Computed values

hybrid DFT (HSE06) predicts that a pair made of substitutional La on the Zr site and substitutional W on the Hf site in ordered Hf₀.₅Zr₀.₅O₂ (space group #7) (an ordered alloy) (remark: some electrons of La_Zr–W_Hf(-4) may be the host's own) has a total magnetic moment in charge state -4 of 1 Bohr magnetons.